First-principles data

We ran r2SCAN on Mg₂Hg₇ in P3̄m1, no. 164 and found that its formation energy from the elements is -0.06 eV/atom.